Computed values

Calculations on monoclinic Y6Bi3As2Te in C2/m with r²SCAN+rVV10 yield an imaginary part of the interband dielectric function at 0.5 eV of 1.1, an imaginary part of the interband dielectric function at 0.75 eV of 0.79, an imaginary part of the interband dielectric function at 1 eV of 3.3, an imaginary part of the interband dielectric function at 1.25 eV of 7.1, an imaginary part of the interband dielectric function at 1.5 eV of 8.8 and an imaginary part of the interband dielectric function at 2 eV of 10.
Calculations on Pd8Sb in I4/mmm with DFT-r2SCAN yield an imaginary part of the interband dielectric function at 3 eV of 9.8 and an imaginary part of the interband dielectric function at 5 eV of 5.2.
Calculations on cubic Zr4As3 in I-43d with DFT-r2SCAN yield an imaginary part of the interband dielectric function at 0.5 eV of 35, an imaginary part of the interband dielectric function at 0.75 eV of 36, an imaginary part of the interband dielectric function at 1 eV of 43, an imaginary part of the interband dielectric function at 1.25 eV of 37, an imaginary part of the interband dielectric function at 1.5 eV of 28 and an imaginary part of the interband dielectric function at 2 eV of 17.
Calculations on Cu3Zn in Pm-3m with DFT-r2SCAN yield an imaginary part of the interband dielectric function at 0.5 eV of 33, an imaginary part of the interband dielectric function at 0.75 eV of 9.1, an imaginary part of the interband dielectric function at 1 eV of 4.4, an imaginary part of the interband dielectric function at 1.25 eV of 2.7, an imaginary part of the interband dielectric function at 1.5 eV of 2.1 and an imaginary part of the interband dielectric function at 2 eV of 3.3.
With DFT-r2SCAN, we obtain for HfTa2Fe3 in P4/mmm an imaginary part of the interband dielectric function at 0.5 eV of 56, an imaginary part of the interband dielectric function at 0.75 eV of 45, an imaginary part of the interband dielectric function at 1 eV of 36, an imaginary part of the interband dielectric function at 1.25 eV of 33, an imaginary part of the interband dielectric function at 1.5 eV of 29 and an imaginary part of the interband dielectric function at 2 eV of 23.
Calculations on La2IrTe in R-3m with r²SCAN+rVV10 yield an imaginary part of the interband dielectric function at 0.5 eV of 2.5, an imaginary part of the interband dielectric function at 0.75 eV of 4.4, an imaginary part of the interband dielectric function at 1 eV of 6.1, an imaginary part of the interband dielectric function at 1.25 eV of 6.8, an imaginary part of the interband dielectric function at 1.5 eV of 6.4 and an imaginary part of the interband dielectric function at 2 eV of 8.6.
With DFT-r2SCAN, we obtain for monoclinic Ni7Si8 in P2/m an imaginary part of the interband dielectric function at 3 eV of 15 and an imaginary part of the interband dielectric function at 5 eV of 13.
With DFT-r2SCAN, we obtain for tetragonal TiGeSe in P4/nmm an imaginary part of the interband dielectric function at 0.5 eV of 9.8, an imaginary part of the interband dielectric function at 0.75 eV of 8.2, an imaginary part of the interband dielectric function at 1 eV of 15, an imaginary part of the interband dielectric function at 1.25 eV of 15, an imaginary part of the interband dielectric function at 1.5 eV of 20 and an imaginary part of the interband dielectric function at 2 eV of 23.
Calculations on tetragonal HfTaMo2 in P4/mmm with DFT-r2SCAN yield an imaginary part of the interband dielectric function at 3 eV of 16 and an imaginary part of the interband dielectric function at 5 eV of 14.
Calculations on orthorhombic Sc4NS2 in Cmmm with DFT-r2SCAN yield an imaginary part of the interband dielectric function at 3 eV of 6.6 and an imaginary part of the interband dielectric function at 5 eV of 5.0.
Calculations on tetragonal Ca2PtIn in P4/mmm with DFT-r2SCAN yield an imaginary part of the interband dielectric function at 0.5 eV of 26, an imaginary part of the interband dielectric function at 0.75 eV of 26, an imaginary part of the interband dielectric function at 1 eV of 29, an imaginary part of the interband dielectric function at 1.25 eV of 31, an imaginary part of the interband dielectric function at 1.5 eV of 14 and an imaginary part of the interband dielectric function at 2 eV of 6.1.
Calculations on HfMnSi in P-62m with DFT-r2SCAN yield an imaginary part of the interband dielectric function at 3 eV of 13 and an imaginary part of the interband dielectric function at 5 eV of 8.6.
With DFT-r2SCAN, we obtain for monoclinic Ag5Al7 in Pm an imaginary part of the interband dielectric function at 3 eV of 12 and an imaginary part of the interband dielectric function at 5 eV of 2.9.
Calculations on Ba2Ag5Zn4 in C2/m with DFT-r2SCAN yield an imaginary part of the interband dielectric function at 0.5 eV of 92, an imaginary part of the interband dielectric function at 0.75 eV of 52, an imaginary part of the interband dielectric function at 1 eV of 37, an imaginary part of the interband dielectric function at 1.25 eV of 28, an imaginary part of the interband dielectric function at 1.5 eV of 22 and an imaginary part of the interband dielectric function at 2 eV of 14.
Calculations on tetragonal LaCo2Al2B in P4/mmm with DFT-r2SCAN yield an imaginary part of the interband dielectric function at 0.5 eV of 36, an imaginary part of the interband dielectric function at 0.75 eV of 28, an imaginary part of the interband dielectric function at 1 eV of 18, an imaginary part of the interband dielectric function at 1.25 eV of 20, an imaginary part of the interband dielectric function at 1.5 eV of 16 and an imaginary part of the interband dielectric function at 2 eV of 13.
With DFT-r2SCAN, we obtain for trigonal SrScRuO6 in P312 an imaginary part of the interband dielectric function at 0.5 eV of 12, an imaginary part of the interband dielectric function at 0.75 eV of 0.40, an imaginary part of the interband dielectric function at 1 eV of 0.06, an imaginary part of the interband dielectric function at 1.25 eV of 1.9, an imaginary part of the interband dielectric function at 1.5 eV of 4.5 and an imaginary part of the interband dielectric function at 2 eV of 9.0.
With DFT-r2SCAN, we obtain for Nb2V3Cr in R-3m an imaginary part of the interband dielectric function at 3 eV of 19 and an imaginary part of the interband dielectric function at 5 eV of 13.
Calculations on hexagonal MgAg2Ga in P63/mmc with DFT-r2SCAN yield an imaginary part of the interband dielectric function at 0.5 eV of 51, an imaginary part of the interband dielectric function at 0.75 eV of 34, an imaginary part of the interband dielectric function at 1 eV of 17, an imaginary part of the interband dielectric function at 1.25 eV of 13, an imaginary part of the interband dielectric function at 1.5 eV of 17 and an imaginary part of the interband dielectric function at 2 eV of 20.
Calculations on tetragonal Ba2AuGa4Al3 in P-4m2 with DFT-r2SCAN yield an imaginary part of the interband dielectric function at 3 eV of 16 and an imaginary part of the interband dielectric function at 5 eV of 5.3.
With DFT-r2SCAN, we obtain for monoclinic Y5TiN6 in C2/m an imaginary part of the interband dielectric function at 3 eV of 5.8 and an imaginary part of the interband dielectric function at 5 eV of 6.3.
With DFT-r2SCAN, we obtain for tetragonal YZr2In in P4/mmm an imaginary part of the interband dielectric function at 3 eV of 9.6 and an imaginary part of the interband dielectric function at 5 eV of 7.7.
With DFT-r2SCAN, we obtain for tetragonal La2MgPd3P4 in P-4m2 an imaginary part of the interband dielectric function at 0.5 eV of 42, an imaginary part of the interband dielectric function at 0.75 eV of 26, an imaginary part of the interband dielectric function at 1 eV of 23, an imaginary part of the interband dielectric function at 1.25 eV of 14, an imaginary part of the interband dielectric function at 1.5 eV of 12 and an imaginary part of the interband dielectric function at 2 eV of 13.
Calculations on hexagonal Sr2Mg17 in P63/mmc with DFT-r2SCAN yield an imaginary part of the interband dielectric function at 3 eV of 3.7 and an imaginary part of the interband dielectric function at 5 eV of 0.86.
Calculations on W2Ga5 in P4/mbm with DFT-r2SCAN yield an imaginary part of the interband dielectric function at 0.5 eV of 76, an imaginary part of the interband dielectric function at 0.75 eV of 49, an imaginary part of the interband dielectric function at 1 eV of 38, an imaginary part of the interband dielectric function at 1.25 eV of 32, an imaginary part of the interband dielectric function at 1.5 eV of 26 and an imaginary part of the interband dielectric function at 2 eV of 24.
Calculations on orthorhombic Sr2Mg5Zn5 in Pmmm with DFT-r2SCAN yield an imaginary part of the interband dielectric function at 3 eV of 8.8 and an imaginary part of the interband dielectric function at 5 eV of 2.3.
Calculations on tetragonal MnCoSi2 in P4/mmm with DFT-r2SCAN yield an imaginary part of the interband dielectric function at 3 eV of 12 and an imaginary part of the interband dielectric function at 5 eV of 8.0.
Calculations on La2Rh3IrGa4 in P-4m2 with DFT-r2SCAN yield an imaginary part of the interband dielectric function at 0.5 eV of 34, an imaginary part of the interband dielectric function at 0.75 eV of 29, an imaginary part of the interband dielectric function at 1 eV of 22, an imaginary part of the interband dielectric function at 1.25 eV of 24, an imaginary part of the interband dielectric function at 1.5 eV of 23 and an imaginary part of the interband dielectric function at 2 eV of 21.
Calculations on tetragonal SrScBi in I4/mmm with r²SCAN+rVV10 yield an imaginary part of the interband dielectric function at 3 eV of 12 and an imaginary part of the interband dielectric function at 5 eV of 7.4.
With DFT-r2SCAN, we obtain for tetragonal SrIr4Zn8 in I4/mmm an imaginary part of the interband dielectric function at 0.5 eV of 54, an imaginary part of the interband dielectric function at 0.75 eV of 35, an imaginary part of the interband dielectric function at 1 eV of 26, an imaginary part of the interband dielectric function at 1.25 eV of 18, an imaginary part of the interband dielectric function at 1.5 eV of 12 and an imaginary part of the interband dielectric function at 2 eV of 8.8.
With DFT-r2SCAN, we obtain for tetragonal BiTh2N2 in I4/mmm an imaginary part of the interband dielectric function at 0.5 eV of 8.3, an imaginary part of the interband dielectric function at 0.75 eV of 1.9, an imaginary part of the interband dielectric function at 1 eV of 0.90, an imaginary part of the interband dielectric function at 1.25 eV of 0.61, an imaginary part of the interband dielectric function at 1.5 eV of 0.42 and an imaginary part of the interband dielectric function at 2 eV of 0.80.
Calculations on monoclinic MgCuSi in C2/m with DFT-r2SCAN yield an imaginary part of the interband dielectric function at 0.5 eV of 20, an imaginary part of the interband dielectric function at 0.75 eV of 19, an imaginary part of the interband dielectric function at 1 eV of 22, an imaginary part of the interband dielectric function at 1.25 eV of 22, an imaginary part of the interband dielectric function at 1.5 eV of 23 and an imaginary part of the interband dielectric function at 2 eV of 20.
With DFT-r2SCAN, we obtain for monoclinic Mg7Zn5 in C2/m an imaginary part of the interband dielectric function at 3 eV of 5.9 and an imaginary part of the interband dielectric function at 5 eV of 1.1.